DFT results

Compound	Symmetry	Functional	Result
V2CrNiIr2Al2	P-4m2	r2SCAN + spin-orbit coupling	m_orb(Cr) for M ∥ c 0.029 Bohr magnetons; orbital moment μ_L of Cr for spins parallel to the a axis 0.009 Bohr magnetons
LaSeS	P4/nmm	DFT-r2SCAN	width of the hyperbolic region 1.84 eV; interband ε_2 averaged over 800–2500 nm 0.30
CoPtSi	F-43m	DFT-r2SCAN	largest atomic magnetic moment 0.96 Bohr magnetons; volume magnetization μ_0M 0.00 T; magnitude of the spin polarisation of the Fermi-level density of states 0.00 %; energy gain of the FM state over the most stable alternative spin configuration -19 meV per magnetic atom
TiSeTe	F-43m	DFT-r2SCAN	K_0 39 GPa